Simulation summary

Compound	Space group	Functional	Remark	Energy of mixing from HgS and ZnS in the P3221 structure [meV/atom]
ZnHg₂S₃	P1	rVV10	doubtful: the cell and its end members may not have kept one structure	27.16